First-principles data

K2BaCeS4 (space group Imma, #74) was studied in r2SCAN+rVV10, where its electrons per atom (filled shells, K 3p) equals 6.0, its band centre from the valence band top (filled shells, K 3p) equals -12.80 eV, its electrons per atom (filled shells, Ba 5p) equals 6.0, its band centre from the valence band top (filled shells, Ba 5p) equals -11.41 eV, its electrons per atom (filled shells, Ce 5d) equals 2.1 and its electrons per atom (filled shells, Ce 4f) equals 1.0.

CaRh3P2 (space group C2/m, #12) was studied in r²SCAN, where its reflectance (450 nm) equals 50 %, its reflectance (550 nm) equals 52 %, its reflectance (633 nm) equals 54 % and its reflectance (650 nm) equals 55 %.